{"compound": "TiOBr (titanium oxybromide)", "space_group": "Pmmn", "method": "PBE", "remark": "it relaxed far from the starting structure", "volume of the unit cell (Z = 2) [Å³]": 127.0, "volume per atom [Å³]": 21.16}
{"compound": "ordered InAs0.6Sb0.4", "space_group": "I-4m2", "method": "MACE-MPA-0+D3(BJ) (machine-learned potential)", "unit cell volume [Å³]": 620.8, "number of atoms in the cell": 20}
{"compound": "hcp Li", "space_group": "P63/mmc", "method": "PBE", "unit cell volume (2 atoms) [Å³]": 40.20}
{"compound": "lithium cadmium tin telluride (Li2CdSnTe4)", "space_group": "I-42m", "method": "HISS", "cell volume (Z = 2) [Å³]": 519.9}
{"compound": "IrSb3 (iridium triantimonide)", "space_group": "Im-3", "method": "PBE", "unit cell volume (Z = 8) [Å³]": 827.7}
{"compound": "GeSSe", "space_group": "P3m1", "method": "optB86b-vdW", "unit-cell volume (Z = 2) [Å³]": 128.5}
{"compound": "Li-Hg-Ga-Bi compound LiHg3Ga3Bi", "space_group": "P4mm", "method": "PBEsol", "unit cell volume (8 atoms) [Å³]": 171.1, "volume per atom [Å³]": 21.39}
{"compound": "BaNi3Sb2", "space_group": "C2/m", "method": "r2SCAN", "volume of the unit cell (Z = 4) [Å³]": 505.0}